crystal  symmetry  case  functional  remark  result
AgSe2 (silver selenide)  Pnnm, #58  -  DFT-r2SCAN  -  electrical resistivity at 300 K 35 μΩ cm
SnO  Pmn21  F on O's site  DD-RSH-CAM  -  (1−/1+) charge transition level above the VBM 2.07 eV; (1−/1+) charge transition level below the CBM 0.34 eV
CdHfN2 (cadmium hafnium nitride)  I-42d, #122  -  DFT-PBEsol  doubtful  hole effective mass m_h* harmonically averaged over directions 1.292 m₀
Y4GeO8  Pnma, #62  -  DFT-r2SCAN  -  highest polar LO phonon frequency 779 cm^-1